| compound | symmetry | case | functional | remark | result |
|---|---|---|---|---|---|
| monoclinic Hg<sub>3</sub>As<sub>2</sub>I<sub>2</sub> | C2/m | - | r2SCAN+D3(BJ) | - | lowest optical phonon frequency at Γ (imaginary shown as negative) 26.49 cm⁻¹ |
| tetragonal InZnZrHf | I4/mmm | at 15 GPa | HSE | - | lowest optical phonon frequency at Γ (imaginary shown as negative) 93.09 cm⁻¹ |
| NaCl-type InAs | - | +1% (001) biaxial strain | r²SCAN | - | lowest optical phonon frequency at Γ (imaginary shown as negative) 98.77 cm⁻¹ |
| MnNi2CuN | P4/mmm | - | HSE | not the ground state | lowest optical phonon frequency at Γ (imaginary shown as negative) 120.4 cm⁻¹ |
| rhombohedral Cr<sub>3</sub>N<sub>2</sub> | R-3m | -2.4% [1-100] uniaxial strain, lateral dimensions fixed | MACE-MPA-0 (machine-learned potential) | - | lowest optical phonon frequency at Γ (imaginary shown as negative) 143.8 cm⁻¹ |
| monoclinic CdPb<sub>2</sub>S<sub>2</sub>Se | Cm | +2% (001) biaxial strain | r²SCAN | - | lowest optical phonon frequency at Γ (imaginary shown as negative) 35.91 cm⁻¹; average electronic part of the relative permittivity 10.15; n<sub>avg</sub> (long-wavelength limit, mean over directions) 3.186 |
| rhombohedral MgCd<sub>6</sub>S<sub>7</sub> | R3m | - | GGA-PBEsol | - | lowest optical phonon frequency at Γ (imaginary shown as negative) 22.84 cm⁻¹ |
| Mn2FePb | F-43m | - | PET-OMat-S (machine-learned potential) | not the ground state | lowest optical phonon frequency at Γ (imaginary shown as negative) 125.7 cm⁻¹ |